DFT results

According to r2SCAN, GaPd6La2 in R-3m, rhombohedral has a quadrupole coupling size (Pd) of 168 MHz, a highest NQR line (Pd) of 45.5 MHz, a field gradient Vzz (Ga) of -6.95 ×10²¹ V/m², a field gradient's asymmetry (Ga) of 0.00, a quadrupole coupling size (Ga) of 28.7 MHz and a highest NQR line (Ga) of 14.4 MHz.